First-principles data

When K4SeS [P4/mmm, #123] is calculated with HSEsol (remark: doubtful: it includes the strain energy of another functional's geometry), the mixing enthalpy with respect to Fm-3m K2S and Fm-3m K2Se is 3.109 meV atom⁻¹.